Computed values

Sr2CoWO6 in C2/m was studied in r2SCAN+U, where its energy above the convex hull equals 0.0 meV/atom and its density ρ equals 6.83 g/cm^3.
the Ge–Al0.7Ti0.3O1.65 interface was studied in dielectric-dependent PBE0 (remark: a learned potential made the glass; this method failed its lab check), where its calculated dielectric film band gap (Eg) equals 6.057 eV.
Within r2SCAN+U, tetragonal perovskite PbVO3 is found to have a m*_DOS (electrons) of 13 mₑ, an effective density of states in the conduction band at 300 K of 1.1e+21 cm^-3, an energy of the next same-spin conduction band above the lowest conduction band of 0.00 eV, a hole effective mass of 6.9 mₑ, a m*_DOS,h of 15 mₑ and a valence band effective density of states Nv at 300 K of 1.4e+21 cm^-3.
orthorhombic Cu7Ag in Cmmm, No. 65 was studied in DFT-r2SCAN, where its E_form equals 0.06 eV atom⁻¹.
Within DFT-r2SCAN, NaRhTeO6 in P-31c is found to have an average rhodium spin moment with its induced spin polarisation included of 1.99 μ_B.
Within r2SCAN+U, BaCoPuO5 in C2/c is found to have a magnetic polarization J of 0.45 T.
Within HSE06 with spin–orbit coupling, holes in AuTe2I in Pmma is found to have a thermopower at 300 K for a doping level of 1e+18 cm⁻³ of 6 uV/K, a thermopower at 300 K for a doping level of 1e+19 cm⁻³ of 8 uV/K, a thermopower at 300 K for a doping level of 1e+20 cm⁻³ of 26 uV/K and a thermopower at 300 K for a doping level of 1e+21 cm⁻³ of 16 uV/K.
An isolated Ag impurity in hexagonal Sc5Si3 in P63/mcm, No. 193 was studied in DFT-r2SCAN (remark: it replaces Si), where its E_sol at the solubility limit equals 0.49 eV and its volume change ΔV equals 5.9 Å³ per solute atom.
the Hg0.0625Cd0.9375S0.875Te0.125/CdSSe (Se content 43.75%) interface, strained to InP (110) was studied in HSE06 with spin–orbit coupling, where its conduction band lineup (CdS0.5625Se0.4375 measured from Hg0.0625Cd0.9375S0.875Te0.125) equals 0.036 eV, its valence band lineup (Hg0.0625Cd0.9375S0.875Te0.125 measured from CdS0.5625Se0.4375) equals 0.143 eV, its calculated bandgap of Hg0.0625Cd0.9375S0.875Te0.125 equals 1.531 eV and its calculated bandgap of CdS0.5625Se0.4375 equals 1.710 eV.
Within DFT-r2SCAN, Y5Si2B8 in P4/mbm is found to have an average interband dielectric loss factor ε″ over the 800–2500 nm band of 25.
amorphous Sb5Te56Se39 was studied in r2SCAN with HSE06's shift (remark: a learned potential made the glass), where its n (λ = 1550 nm) equals 4.376.
Within DFT-r2SCAN, triclinic BaAg2SiSeS3 in P1, No. 1 is found to have a Si–S nearest-neighbor distance of 2.13 Å, a Si–Se nearest-neighbor distance of 2.29 Å, an Ag–S nearest-neighbor distance of 2.47 Å and a Ba–S nearest-neighbor distance of 3.30 Å.